First-principles data

copper thiophosphate (space group Pmn2_1), hole transport by HSE06 with spin–orbit coupling → peak thermoelectric power factor per relaxation time at 300 K 9.5 ×10¹⁰ W/(m K² s), peak thermoelectric power factor per relaxation time at 600 K 31 ×10¹⁰ W/(m K² s), peak thermoelectric power factor per relaxation time at 900 K 50 ×10¹⁰ W/(m K² s)
ScAlCr2O6 (space group R3), temp. 300 K by r²SCAN+U → lattice thermal conductivity κL in the a direction 21 W/(m K), κph ∥ b 21 W/(m K), c-axis lattice thermal conductivity 21 W/(m K)